We ran r2SCAN+rVV10 with HSE06 band edges on a Sb2Te3/Bi2Te3 van der Waals heterostructure and found that its conduction band lineup (Sb2Te3 measured from Bi2Te3) is 0.534 eV.

We ran r2SCAN+rVV10 with HSE06 band edges on a MoxW1−xSe2 (x = 0.25)/PtSe2 van der Waals heterostructure and found that its conduction band lineup (Mo0.25W0.75Se2 measured from PtSe2) is 0.472 eV.

We ran r2SCAN+rVV10 with HSE06 band edges on a ZrSeS/ZrS2 van der Waals heterostructure and found that its conduction band lineup (ZrSeS measured from ZrS2) is 0.139 eV.

We ran r2SCAN+rVV10 with HSE06 band edges on a BiITe/MoTe2 van der Waals heterostructure and found that its conduction band lineup (BiITe measured from MoTe2) is -0.878 eV.